r2SCAN+rVV10 with HSE06 band edges run on Ag2SnSe3 (Imm2), interstitial Sn, in the growth that favours it most (remark: further charges may be stable) finished: formation energy at the VBM for charge state +1 = 1.23 eV, formation energy at the VBM for charge state 0 = 1.28 eV
r2SCAN+rVV10 with HSE06 band edges run on yttrium(III) selenide (Y2Se3) (Fddd, #70), point defect V_Se, at (0.37, 0.12, 0.12), Wyckoff 16e, for the growth condition that minimizes the defect's E_f (remark: further charges may be stable) finished: formation energy at the VBM for charge state +2 = -1.01 eV, formation energy at the VBM for charge state +1 = 0.35 eV